First-principles data

crystal & space group & case & method & remark & result \\
\hline
GaInK2Sn4 & Cc & temperature: 600, carriers: holes, doping: 19 & r2SCAN meta-GGA & - & longitudinal elastic constant cl (input to AMSET) 72 GPa \\
CSnZr2 MAX phase & P63/mmc & - & DFT-LDA & - & K0 147 GPa \\
P21/c NdPO4(001) on P63/mmc SrIn2P2(0001) & - & - & r²SCAN+rVV10 & - & work of separation (WoS) 0.77 J m-2; shortest nearest-neighbour distance across the interface 2.23 angstrom; interface dipole Δ -0.23 eV \\
C20H22O4 & C2 & - & r²SCAN+rVV10 & - & formation energy relative to the convex hull 205 meV per atom; atomisation energy per atom 4.89 eV per atom; volumetric mass density 1.34 g/cm3 \\
P6/mmm AlB2(0001) on a P42/mnm GeO2(101) substrate, lattice match 3 & - & - & r²SCAN+rVV10 & - & shortest nearest-neighbour distance across the interface 1.81 angstrom \\
Al2CoRu2 & I4/mmm & - & HISS & - & density of states within about 0.2 eV of the Fermi energy 0.260 states/eV per atom; spin polarization near EF 13.26 %; highest spin moment of any atom 2.448 μB \\
Mg6IrGa2 & P-62m & - & r2SCAN meta-GGA & - & imaginary part of the interband dielectric function at 3 eV 14; imaginary part of the interband dielectric function at 5 eV 3.1 \\
Al2Sb2Sr & R-3m & - & r²SCAN+rVV10 & - & cell volume per atom 29.8 Å³/atom \\
Co4MgO8 & R3m & - & r²SCAN+U & - & AFM ordering temperature (TN) 87 K; magnetic transition temperature (MFA) 132 K; asymptotic Curie temperature -43 K; width of the magnon spectrum 80 meV; largest spin-wave velocity 8.8 km s⁻¹ \\
PdScZn11 & C2/m & - & r2SCAN meta-GGA & - & plasma energy 5.22 eV; RMS Fermi velocity 6.52 ×10⁵ m/s; ρλ 12.6 ×10⁻¹⁶ Ω m²; lowest plasma frequency ωp 4.97 eV; largest intraband plasma frequency 5.65 eV; ρ0λ along the best axis 11.3 ×10⁻¹⁶ Ω m² \\
Ag8Al4Ba & I4/mmm & - & r2SCAN meta-GGA & - & Ba 5d PDOS at EF (states/eV/Ba atom) 0.71; Ag 4d PDOS at EF (states/eV/Ag atom) 0.050; Al 3p PDOS at EF (states/eV/Al atom) 0.39 \\
O4SrTe & Pbcn & fluorine substitutional on oxygen, 8d site (0.21, 0.33, 0.13), growth conditions most favorable to the defect & r²SCAN with HSE06 band edges & - & defect formation energy of the +1 charge state for EF at the valence band edge -1.74 eV; defect formation energy of the 0 charge state for EF at the valence band edge 1.45 eV; defect formation energy of the -1 charge state for EF at the valence band edge 4.09 eV \\
BaBiPt2Sn & P21/m & - & r²SCAN+rVV10 & - & Sn 5p orbital occupancy per atom 2.9; band center ε_5p − EF of occupied Sn states -3.13 eV; Bi 6s orbital occupancy per atom 1.8; band center ε_6s − EF of occupied Bi states -11.35 eV; Bi 6p orbital occupancy per atom 3.6; band center ε_6p − EF of occupied Bi states -3.46 eV \\
Fe4PtZr & F-43m & - & r2SCAN meta-GGA & - & g(EF) 0.93 per eV per atom \\
CoLa6Pb2 & Fm-3m & - & r2SCAN meta-GGA & - & net magnetic moment μ 0.00 Bohr magnetons per atom \\
CsCl-type TbZn & - & - & r2SCAN meta-GGA & - & volume-normalized absorption cross section of a small nanosphere in water (400–700 nm) 16 μm²/μm³; volume-normalized absorption cross section of a small nanosphere in water (700–1350 nm) 5.8 μm²/μm³ \\
YMgZn17 & R3m & - & r2SCAN meta-GGA & - & optical dielectric constant (real part, 633 nm) -8.1; imaginary relative permittivity (2nk) at 633 nm 36 \\
F12Mg3MnRb4 & Im-3m & - & r²SCAN+U & - & energy offset ΔE to the next same-spin valence band 0.00 eV; energy separation between the spin-up and spin-down valence-band maxima 2.42 eV \\
Al2GaN3 & Imm2 & - & DFT (PBEsol) & - & lowest zone-center optical phonon frequency (negative if imaginary) 211.2 cm⁻¹; lattice thermal conductivity at room temperature, averaged over x, y and z 105.7 W/mK; mean κ_lat of the monoisotopic crystal at room temperature 110.7 W/mK \\
C12H14BiBr5N2 & P21 & - & r²SCAN shifted to the HSE06 gap + SOC & - & refractive index at 589 nm nearly normal to the ab plane 2.09; refractive index along the b axis at 589 nm 2.29; RI at 589 nm (vibration direction 4° from a) 3.17 \\
CY & C2/m & - & r²SCAN+rVV10 & - & Y 4d PDOS at EF (states/eV/Y atom) 0.70; C 2p PDOS at EF (states/eV/C atom) 0.13 \\
pre-perovskite PbTiO3 & I4/m & Ti on Pb's site, in the growth that favours it most & r²SCAN with HSE06 band edges & further charges may be stable & defect formation energy of the +2 charge state for EF at the valence band edge -3.00 eV \\
Ga4NiTb & Cmcm & - & r2SCAN meta-GGA & - & shear modulus of elasticity 53.5 GPa; Young's modulus 136 GPa; ν 0.27; volumetric mass density 8.18 g/cm3; bulk modulus under hydrostatic loading 98.6 GPa; universal elastic anisotropy index 0.25 \\
HfLa2O5 & Pnma & 300 K & r2SCAN meta-GGA & - & median free path ℓ of the phonons that carry heat 59 nm; median phonon group velocity (heat-carrying modes) 2.5 km s⁻¹; median relaxation time of heat-carrying phonons 22 ps \\
I4/mmm In(101) on an Ibam V6Si5(010) substrate & - & - & r²SCAN+rVV10 & - & work of separation (WoS) 2.07 J m-2; shortest nearest-neighbour distance across the interface 2.70 angstrom; contact potential difference V_CPD -0.225 eV \\
KLi2VCl6 & R-3 & - & r²SCAN+U+rVV10 & - & EFG Vzz (K) -1.56 ×10²¹ V/m²; ηQ(K) 0.00; magnitude of e²qQ/h at the K site 2.27 MHz; highest pure quadrupole resonance frequency of potassium 1.13 MHz; EFG Vzz (Li) 0.013 ×10²¹ V/m²; ηQ(Li) 0.00 \\
LaPbRh & P-62m & - & r2SCAN meta-GGA & - & imaginary part of the interband dielectric function at 0.5 eV 44; imaginary part of the interband dielectric function at 0.75 eV 21; imaginary part of the interband dielectric function at 1 eV 20; imaginary part of the interband dielectric function at 1.25 eV 24; imaginary part of the interband dielectric function at 1.5 eV 25; imaginary part of the interband dielectric function at 2 eV 20 \\
Pnma Cs2S(100) on a Pnma CaTiO3(010) substrate & - & - & r²SCAN+rVV10 & - & work of separation (WoS) 0.647 J m-2; shortest nearest-neighbour distance across the interface 2.39 angstrom; interface dipole Δ -2.73 eV \\
RhPdPt2 & P4/mmm & - & r2SCAN meta-GGA & - & DOS at EF with SOC 1.26 per eV per atom \\
AlO4SiTl & Pnma & missing thallium atom, growth conditions giving the lowest defect formation energy & r²SCAN with HSE06 band edges & further charges may be stable & defect formation energy of the 0 charge state for EF at the valence band edge 1.93 eV; defect formation energy of the -1 charge state for EF at the valence band edge 3.22 eV \\
CdCeK2O4 & P2/m & - & r2SCAN meta-GGA & - & conduction-band density-of-states effective mass 18 mₑ; effective density of states in the conduction band at room temperature 1.9e+21 per cm³; splitting between the lowest and second-lowest conduction bands 0.19 eV; effective hole mass 2.7 mₑ; density of states effective mass of holes 3.2 mₑ; effective density of states for holes at room temperature 1.4e+20 per cm³ \\
Ba2SeTe & R-3m & - & PET-OMAD-S (machine-learned potential) & - & K0 34 GPa \\